First-principles data

Formula  Space group  Case  Theory  Redness a*  Yellowness b*  Chroma C*  Share of sunlight that a flat surface absorbs [%]  Transmittance of daylight through a film 10 nm thick [%]  Width of the hyperbolic range of photon energy [eV]
LiSnSb  F-43m  wavelength: 250, thickness: 10  PBEsol  0.00  2  2  10  25  0.00